| Formula | Space group | Case | Theory | Best power factor with holes, as a mean over directions, by a model fitted to full matrix elements [μW/(cm K²)] |
|---|---|---|---|---|
| GaAlTeSe | P63mc | carriers: holes | a model fitted to full electron-phonon transport (PBEsol, on bands fitted to HSE06's, with spin-orbit coupling) | 13 |